Crystal  Space group  Method  Result
Hg4 S1 Se1 Te2  Amm2  r2SCAN  volume of the unit cell 504.7 Å³; number of formula units Z 2; volume per atom 31.54 Å³
S4 Sc2 Zr1  Cmmm  MACE-MPA-0 (machine-learned potential)  volume of the unit cell (14 atoms) 277.1 Å³
Br6 Ca1 La1 Na1  P3  PBEsol  volume of the unit cell (9 atoms) 244.2 Å³
Pt  Fm-3m  PBE  volume of the unit cell 62.48 Å³; number of atoms in the cell 4
P2 Ra2 Sr1  P-3m1  HSEsol  volume of the unit cell 175.8 Å³; number of atoms in the cell 5
cubic Laves phase LaPt2  -  optB86b-vdW  volume of the unit cell (Z = 8) 475.2 Å³
Cd2 Cu1 Ga1 Te4  I-42m  SCAN+rVV10  volume of the unit cell (16 atoms) 486.6 Å³; volume per atom 30.41 Å³
C10H8As3O6V  C2  r2SCAN+rVV10  volume of the unit cell 712.8 Å³; number of formula units Z 2
Nb1 Sc1 W4  F-43m  mBEEF  volume of the unit cell (24 atoms) 415.9 Å³; volume per atom 17.33 Å³
Au1 Zn5  P2_1/m  r2SCAN  volume of the unit cell 178.6 Å³; number of formula units Z 2
Th2NiC2  I4/mmm  r2SCAN  volume of the unit cell 174.7 Å³; number of formula units Z 2
RbKW2O6  Fm-3m  r2SCAN  volume of the unit cell 491.6 Å³; number of atoms in the cell 40
Ge2 Li2 Lu1 Pt2 Y1  P-4m2  r2SCAN  volume of the unit cell (Z = 1) 134.6 Å³
CsMnF4·2H2O  C2/c  r2SCAN+U  volume of the unit cell (Z = 4) 617.8 Å³
Cd3 O10 Se3  P2_1  r2SCAN  volume of the unit cell 460.5 Å³; number of formula units Z 2
Cd1 Ru3 W3  P4/nmm  r2SCAN  volume of the unit cell 221.2 Å³; number of atoms in the cell 14; volume per atom 15.80 Å³